First-principles data

1. CaPd (Pm-3m): PET-OMAD, quasi-harmonic to first order, on a structure that the potential relaxed and DFT didn't orientationally averaged coefficient of linear thermal expansion α at 300 K from a machine-learned interatomic potential 18.7 ppm/K, Grüneisen parameter γ at 300 K (MLIP) 1.73, MLIP-predicted isochoric thermal pressure coefficient at 300 K 3.30 MPa/K, MLIP-predicted coefficient of thermal expansion αa at 300 K 18.7 ppm/K, coefficient of thermal expansion in the b direction at 300 K calculated with a machine learning interatomic potential 18.7 ppm/K, axial thermal expansivity (1/c)(dc/dT) at 300 K from an ML potential 18.7 ppm/K
2. LiCu3Zn2 (P-3m1): PET-OMAD, quasi-harmonic to first order, on a structure that the potential relaxed and DFT didn't orientationally averaged coefficient of linear thermal expansion α at 300 K from a machine-learned interatomic potential 22.9 ppm/K, MLIP-predicted coefficient of thermal expansion αa at 300 K 24.0 ppm/K, coefficient of thermal expansion in the b direction at 300 K calculated with a machine learning interatomic potential 24.0 ppm/K, axial thermal expansivity (1/c)(dc/dT) at 300 K from an ML potential 20.7 ppm/K
3. Ga1 Pd2 Y1 (Pnma): a learned potential, quasi-harmonic to first order, on a structure that the potential relaxed and DFT didn't orientationally averaged coefficient of linear thermal expansion α at 300 K from a machine-learned interatomic potential 12.5 ppm/K, Grüneisen parameter γ at 300 K (MLIP) 2.01, MLIP-predicted isochoric thermal pressure coefficient at 300 K 4.47 MPa/K, MLIP-predicted coefficient of thermal expansion αa at 300 K 15.8 ppm/K, coefficient of thermal expansion in the b direction at 300 K calculated with a machine learning interatomic potential 3.5 ppm/K, axial thermal expansivity (1/c)(dc/dT) at 300 K from an ML potential 18.4 ppm/K
4. Na2 Se4 Si1 Zn1 (I-42m): PET-OMAD, quasi-harmonic to first order (on a structure that the potential relaxed and DFT didn't) orientationally averaged coefficient of linear thermal expansion α at 300 K from a machine-learned interatomic potential 33.7 ppm/K, Grüneisen parameter γ at 300 K (MLIP) 1.68, MLIP-predicted coefficient of thermal expansion αa at 300 K 43.5 ppm/K, coefficient of thermal expansion in the b direction at 300 K calculated with a machine learning interatomic potential 43.5 ppm/K, axial thermal expansivity (1/c)(dc/dT) at 300 K from an ML potential 14.3 ppm/K